* Y3Pt12Sn (space group P4/mmm): r2SCAN meta-GGA interband ε2 (0.5 eV) 57, interband ε2 (0.75 eV) 35, interband ε2 (1 eV) 29, interband ε2 (1.25 eV) 23, interband ε2 (1.5 eV) 23, interband ε2 (2 eV) 26
* C11H12F3NO2 (space group P21): r2SCAN+rVV10 electron mass (along b) 2.2 m_e, electron mass (at 4° from the normal to the ab plane) 28 m_e
* Ca12Bi4PN3 (space group #229): r2SCAN with spin–orbit coupling valence spin splitting 0.00 meV, valence spin splitting coefficient α 0.00 eV Å, conduction spin splitting 0.00 meV, conduction spin splitting coefficient α 0.00 eV Å
* Sb3TeSe3 (space group #217): r2SCAN+rVV10 volume 29 Å³/atom
* BiGaRh2S6 (space group P21/m), electrons: r2SCAN with spin–orbit coupling (remark: The undoped crystal's own electrons and holes change the coefficient by 10 μV/K or more up to 10¹⁸ per cm³ at 600 K and up to 10¹⁹ at 900 K, and the second set's often at heavier doping and lower temperature too. Those values hang on the gap, and on giving electrons and holes the same relaxation time. r2SCAN usually makes a gap too narrow. HSE06 gives these bands a gap of 1.55 eV) Seebeck coefficient at 300 K (doping 1e+18 per cm³) -604 μV/K, Seebeck coefficient at 300 K (doping 1e+19 per cm³) -405 μV/K, Seebeck coefficient at 300 K (doping 1e+20 per cm³) -209 μV/K, Seebeck coefficient at 300 K (doping 1e+21 per cm³) -50 μV/K
* Sr2YBiCu2O7 (space group Ima2): r2SCAN+U energy above hull 29 meV/atom, density 6.57 g/cm³, formation energy with spin-orbit coupling -2.207 eV/atom
* Mg3V2O8 (space group #166), substitutional Si impurity at the vanadium site (Si_V): r2SCAN with HSE06 band edges (remark: further charges may be stable) zero phonon line (electron capture at charge 0) 3.60 eV, relaxation energy (electron capture at charge 0) 0.71 eV, mean phonon energy (electron capture at charge 0) 67 meV, lower bound on the Huang Rhys factor (electron capture at charge 0) 10.5, classical barrier to nonradiative capture (electron capture at charge 0) 2.97 eV, emission peak if radiative (electron capture at charge 0) 2.89 eV
* In2NP (space group #156), +1.5% biaxial strain in the (0001) plane: r2SCAN meta-GGA lattice constant a 3.910 Å, lattice constant c 12.49 Å, density 5.514 g/cm³, mean distance to the nearest neighbour 2.300 Å, shortest distance from N to its first shell of neighbours 2.148 Å, longest distance from N to its first shell of neighbours 2.316 Å
* Ti3WB4 (space group #6): r2SCAN meta-GGA states at Fermi level with spin-orbit coupling 0.38 per eV per atom, cohesive energy with spin-orbit coupling 6.66 eV/atom
* Rb2AcLaS4 (space group #10), substitutional P impurity at the S site (PS) (next to 2 Ac, 1 La and 3 Rb), 1 in 16: PET-OMat-S (machine-learned potential) substitution energy 3.1 eV
* Ba2PdCuP2 (space group #187): GGA-PBEsol elastic constant C33 110.5 GPa, elastic constant C44 34.68 GPa, Drude plasma energy (mean over directions) 3.285 eV, Drude plasma energy (in the basal plane) 4.021 eV, Drude plasma energy (along c) 0.236 eV, resistivity times mean free path, ρλ (mean over directions) 30.89 10⁻¹⁶ Ω m²
* BaMg11Al (space group #12): r2SCAN meta-GGA permittivity at 633 nm (ε1) -25, permittivity at 633 nm (ε2) 18
* β-Ga2O3 (space group #12), substitutional C impurity at the O site neighboring a substitutional In impurity at the Ga site (CO–InGa): HSE06 hybrid DFT (remark: the host may rearrange around C_O–In_Ga(+2)) metastable transition level above valence band (+2/+1) 2.42 eV, metastable transition level below conduction band (+2/+1) 1.76 eV
* Zr4NiBi2 (space group I4/mcm): r2SCAN meta-GGA interband ε2 (3 eV) 15, interband ε2 (5 eV) 12
* Al5As2PSe3 (space group #25), at 600 K: r2SCAN meta-GGA lattice thermal conductivity within one 100 nm grain (a) 6.3 W/(m K), lattice thermal conductivity within one 100 nm grain (b) 2.5 W/(m K), lattice thermal conductivity within one 100 nm grain (c) 3.0 W/(m K)
* NiAl4 (space group #166): rev-vdW-DF2 volume 15 Å³/atom
* Tm(OH)2Cl (space group P21/m): r2SCAN and r2SCAN+rVV10 static dielectric constant 9
* SrSiAs2 (space group #122): r2SCAN with spin–orbit coupling valence spin splitting 5 meV, valence spin splitting coefficient α 0.18 eV Å, conduction spin splitting 14 meV
* CaIr2O6 (space group P-31m), neutral O vacancy, O-rich: r2SCAN meta-GGA unrelaxed formation energy 3.42 eV, change of net moment 2 μB
* PtCu4Si (space group #12): r2SCAN meta-GGA electrons per atom (filled shells, Pt 5d) 9.2, band centre from the Fermi level (filled shells, Pt 5d) -3.90 eV, electrons per atom (filled shells, Cu 3d) 9.7, band centre from the Fermi level (filled shells, Cu 3d) -3.32 eV, electrons per atom (filled shells, Si 3p) 3.2, band centre from the Fermi level (filled shells, Si 3p) -4.93 eV
* Y3NiIn5 (space group P-62m): r2SCAN meta-GGA states at the Fermi level per eV per atom of its element (Y 4d) 0.47, states at the Fermi level per eV per atom of its element (Ni 3d) 0.19, states at the Fermi level per eV per atom of its element (In 5s) 0.019, states at the Fermi level per eV per atom of its element (In 5p) 0.15
* FeCo8 (space group #139): r2SCAN meta-GGA density 8.94 g/cm³, cohesive energy 4.70 eV/atom, states at Fermi level 0.71 per eV per atom
* CsTlI4 (space group #14): r2SCAN+rVV10 energy above hull 24 meV/atom, cohesive energy 2.34 eV/atom, density 5.09 g/cm³, formation energy with spin-orbit coupling -0.848 eV/atom
* D03 LaMg3(111)/hexagonal tantalum disilicide (10-11): r2SCAN+rVV10 work of separation 2.71 J/m², shortest distance across 2.58 Å, contact potential -1.60 eV
* Zr8LiPdAg2 (space group I4/mmm): r2SCAN meta-GGA density of states within about 0.4 eV of the Fermi level 0.673 states/eV per atom
* NaCuMnSe2S (space group #63): r2SCAN meta-GGA mean Bader basin volume (Na) 9.7 Å³, mean Bader basin volume (Cu) 12.7 Å³, mean Bader basin volume (Mn) 10.7 Å³, mean Bader basin volume (Se) 29.5 Å³, mean Bader basin volume (S) 24.1 Å³
* Cu2O (space group #224), Cu 2p3/2 photoelectron line: HSE06 hybrid DFT binding energy from the valence band top 929.76 eV
* Y2Rh3AuGe4 (space group #115): r2SCAN meta-GGA (remark: metallic, and in good metals electrons carry most of the heat) bulk over shear modulus 6.84, longitudinal sound speed 4.33 km/s, transverse sound speed 1.52 km/s, mean sound speed 1.72 km/s, Debye temperature 195 K, minimum lattice thermal conductivity 0.60 W/(m K)
* MnFeTi2O6 (space group #1), at 600 K: r2SCAN+U frequency below which heat is carried in 100 nm grains (50%) 93 cm-1, frequency below which heat is carried in 100 nm grains (90%) 276 cm-1
* KY(SeO3)2 (space group #62): r2SCAN meta-GGA field gradient Vzz (K) 1.66 ×10²¹ V/m², field gradient's asymmetry (K) 0.01, quadrupole coupling size (K) 2.42 MHz, highest NQR line (K) 1.21 MHz, field gradient Vzz (Y) -2.11 ×10²¹ V/m², field gradient's asymmetry (Y) 0.56
* stibnite Sb2S3 (space group Pnma), Sn on Sb's site, site 4c at 0.35 0.25 0.96: r2SCAN+rVV10 with HSE06 band edges (remark: further charges may be stable) transition level above valence band (+1/-1) 0.65 eV, transition level below conduction band (+1/-1) 1.17 eV
* Ba3(BO3)As (space group #194): r2SCAN meta-GGA Frohlich binding (hole) 109 meV, Frohlich binding (electron) 95 meV